Computed values

With DFT (r2SCAN), we obtain for GeIn$_{2}$Se (space group I-42d) a shear modulus of 22 GPa and a Young's modulus of 57 GPa.

Calculations on AuKS (space group Cmcm) (evaluated at temperature T = 300 K) with r2SCAN+rVV10 yield a lattice thermal conductivity of 1.5 W/(m K), an isotopically pure lattice thermal conductivity of 1.5 W/(m K), a lattice thermal conductivity in 100 nm grains of 1.2 W/(m K), a lattice thermal diffusivity of 0.98 mm²/s, an isochoric heat capacity of 1.49 MJ/(m³ K) and a heat capacity weighted anharmonic linewidth percent of frequency of 4.2.